First-principles data

According to r2SCAN+U, NaCeCu2Cl8 in P-1 has a magnetization of 0.037 T.
At the r2SCAN+rVV10 level, Hg1 Np1 S5 Sr2 in Cmc21, orthorhombic shows a magnetization of 0.16 T.